Computed values

compound; space group; system; theory; result
MgGaMoO4; Imma; -; r²SCAN+U; "per-atom electron population of the occupied O(2p) states 5.1; band center ε_2p − E_VBM of occupied O states -3.82 eV"
CaAl2SiO6; Cc; aluminum vacancy (VAl), Wyckoff position 4a at (0.01, 0.41, 0.52), chemical potentials most favourable to the defect; r²SCAN with HSE06 band edges; "formation energy E_f of the defect with charge +1 for a Fermi level at the top of the valence band 4.50 eV; formation energy E_f of the defect with charge -2 for a Fermi level at the top of the valence band 9.32 eV; formation energy E_f of the defect with charge -3 for a Fermi level at the top of the valence band 12.79 eV"
Na2AuF8; C2/m; -; r²SCAN shifted to the HSE06 gap; "n_b(589 nm) 1.60; refractive index n at 26° from [100] (λ = 589 nm) 1.63; refractive index n for 589 nm light polarised at 48° to the c axis 1.80"
TaNiPdPt; I-4m2; -; DFT-r2SCAN; "width of the hyperbolic region 0.00 eV; average interband ε₂ between 800 and 2500 nm 19"